DFT results

SevenNet-l3i5 (machine-learned potential) predicts that ScBi2O4Cl (P4/mmm) has a minimum optical phonon frequency ω_min at the Γ point (imaginary modes negative) of 43.41 cm⁻¹.

r2SCAN predicts that 3R-silver aluminate (+1.6% biaxial strain in the (10-10) plane) has a minimum optical phonon frequency ω_min at the Γ point (imaginary modes negative) of 97.65 cm⁻¹, an average ε_∞ of 5.356 and a mean long-wavelength refractive index of 2.314.

r2SCAN predicts that Be4CdZn3Se8 (P3m1) has a minimum optical phonon frequency ω_min at the Γ point (imaginary modes negative) of 27.25 cm⁻¹, an average lattice thermal conductivity at 300 K of 10.27 W m-1 K-1, a lattice thermal conductivity κ_⊥ (normal to c) at 300 K of 12.44 W m-1 K-1, a κ_L along the c axis at 300 K of 5.923 W m-1 K-1 and a mean κ_lat of the monoisotopic crystal at T = 300 K of 10.96 W m-1 K-1.

PBEsol gives PbSe2 (I4/mcm) (-0.75% biaxial strain in the (001) plane) a minimum optical phonon frequency ω_min at the Γ point (imaginary modes negative) of -49.34 cm⁻¹.

SevenNet-0 (machine-learned potential) predicts that Mn2CoSn3 (Cmmm) has a minimum optical phonon frequency ω_min at the Γ point (imaginary modes negative) of 50.22 cm⁻¹.

rev-vdW-DF2 predicts that w-indium nitride (+4.5% shear strain between [1-100] and [0001]) has a minimum optical phonon frequency ω_min at the Γ point (imaginary modes negative) of 78.82 cm⁻¹.

PBEsol predicts that Mg2Pd5P2 (P4/mmm) has a minimum optical phonon frequency ω_min at the Γ point (imaginary modes negative) of 77.41 cm⁻¹.

LDA gives RbLiHgSe2 (I-4m2) a minimum optical phonon frequency ω_min at the Γ point (imaginary modes negative) of 59.59 cm⁻¹.

HISS gives YScCS (P-6m2) a minimum optical phonon frequency ω_min at the Γ point (imaginary modes negative) of 83.60 cm⁻¹.

HSE06 gives Be2CdHgS4 (I-4) a minimum optical phonon frequency ω_min at the Γ point (imaginary modes negative) of 62.42 cm⁻¹.

PBEsol predicts that B4 magnesium selenide (-1.5% biaxial strain in the (10-10) plane) has a minimum optical phonon frequency ω_min at the Γ point (imaginary modes negative) of 52.38 cm⁻¹.

r2SCAN gives Al4SiGe3P4 (Cm) (-2% biaxial strain in the (001) plane) a minimum optical phonon frequency ω_min at the Γ point (imaginary modes negative) of 69.76 cm⁻¹.

PBEsol predicts that Sc6Bi3TeSe2 (C2/m) has a minimum optical phonon frequency ω_min at the Γ point (imaginary modes negative) of 50.49 cm⁻¹.

PET-MAD-S 1.6 (machine-learned potential) gives KAuCdSe2 (P2/c) a minimum optical phonon frequency ω_min at the Γ point (imaginary modes negative) of 36.26 cm⁻¹.

PET-OMat-S+D3(BJ) (machine-learned potential) gives Ga3AlAs3Sb (R3m) (+1.2% shear strain between [0001] and [1-100]) a minimum optical phonon frequency ω_min at the Γ point (imaginary modes negative) of 39.96 cm⁻¹.

HSE06 gives Zr3V3N4 (R32) a minimum optical phonon frequency ω_min at the Γ point (imaginary modes negative) of 157.8 cm⁻¹.

r2SCAN predicts that Pt3Rh (Pm-3m) (at 6 GPa) has a minimum optical phonon frequency ω_min at the Γ point (imaginary modes negative) of 132.8 cm⁻¹.

PBEsol gives Ba2Sr2Ag (P4/mmm) a minimum optical phonon frequency ω_min at the Γ point (imaginary modes negative) of 33.02 cm⁻¹, a ρ_ph(300 K) in the ab plane of 53.03 uOhm cm, a phonon resistivity ρ_ph parallel to c at T = 300 K of 56.80 uOhm cm, an electron-phonon coupling strength λ of 0.248 and an electronic MFP λ_e (T = 300 K) of 6.660 nm.

As measured, unstrained BaO2 (I4/mmm) has a refractive index of 1.775 (at 589 nm, middle principal value). PBEsol predicts that tetragonal BaO2 (I4/mmm) (+0.75% uniaxial strain along [001]) has a minimum optical phonon frequency ω_min at the Γ point (imaginary modes negative) of 160.4 cm⁻¹, an average ε_∞ of 3.659, a mean long-wavelength refractive index of 1.913 and a n_e − n_o of 0.053.

PET-OMat-S (machine-learned potential) predicts that Ge4SSe2Te (Cmmm) has a minimum optical phonon frequency ω_min at the Γ point (imaginary modes negative) of -111.2 cm⁻¹.

r2SCAN predicts that Zn2Pb2SeS3 (Pm) has a minimum optical phonon frequency ω_min at the Γ point (imaginary modes negative) of 42.65 cm⁻¹.

GFN1-xTB (tight binding) gives laitakarite (Bi4Se3) (R-3m) (+2% biaxial strain in the (0001) plane) a minimum optical phonon frequency ω_min at the Γ point (imaginary modes negative) of 23.91 cm⁻¹.

LDA predicts that CsPbSb (R3m) has a minimum optical phonon frequency ω_min at the Γ point (imaginary modes negative) of 55.23 cm⁻¹.

Experimentally, unstrained CeO2 (Fm-3m) has a thermal conductivity of 12.1 W/(m K) (typical insulator ceramic) and a thermal conductivity of 0.117 W/(cm K), or 11.7 W/(m K) (ceramic, 320.3 K, sintered, density 6.20 g/cm3). Experimentally, unstrained CeO2 (fluorite, Fm-3m) has a thermal conductivity of 12 W/(m K). r2SCAN predicts that ceria (CeO2) (+0.5% biaxial strain in the (111) plane) has a minimum optical phonon frequency ω_min at the Γ point (imaginary modes negative) of 265.8 cm⁻¹, an average lattice thermal conductivity at 300 K of 13.42 W m-1 K-1, a lattice thermal conductivity κ_⊥ (normal to c) at 300 K of 13.22 W m-1 K-1, a κ_L along the c axis at 300 K of 13.80 W m-1 K-1 and a mean κ_lat of the monoisotopic crystal at T = 300 K of 13.44 W m-1 K-1.

HSE06 gives HfTaIn4 (P4/mmm) (-1% biaxial strain in the (001) plane) a minimum optical phonon frequency ω_min at the Γ point (imaginary modes negative) of 62.06 cm⁻¹.

r2SCAN predicts that TiRhAs (F-43m) has a minimum optical phonon frequency ω_min at the Γ point (imaginary modes negative) of 218.5 cm⁻¹, an average ε_∞ of 16.97, an average lattice thermal conductivity at 300 K of 31.02 W m-1 K-1, a mean κ_lat of the monoisotopic crystal at T = 300 K of 31.44 W m-1 K-1, a mean long-wavelength refractive index of 4.119 and a n_e − n_o of 0.000.

r2SCAN gives ScPtAg2 (P4/mmm) (at 10 GPa) a minimum optical phonon frequency ω_min at the Γ point (imaginary modes negative) of 99.44 cm⁻¹.

r2SCAN gives Ni3Si (Pm-3m) (+2% uniaxial strain along [110]) a minimum optical phonon frequency ω_min at the Γ point (imaginary modes negative) of 199.3 cm⁻¹.

CHGNet 0.3.0 (machine-learned potential) predicts that Pt4AlGa3Ge4 (P-43m) has a minimum optical phonon frequency ω_min at the Γ point (imaginary modes negative) of -39.19 cm⁻¹.

PBEsol gives HfZrCoNi (Amm2) (-1% biaxial strain in the (001) plane) a minimum optical phonon frequency ω_min at the Γ point (imaginary modes negative) of 108.6 cm⁻¹.

HSE06 predicts that HfTa3Cr8 (P-4m2) has a minimum optical phonon frequency ω_min at the Γ point (imaginary modes negative) of 113.1 cm⁻¹.

r2SCAN gives BaCdLa2O5 (Immm) a minimum optical phonon frequency ω_min at the Γ point (imaginary modes negative) of -148.3 cm⁻¹, an average ε_∞ of 4.377 and a mean long-wavelength refractive index of 2.092.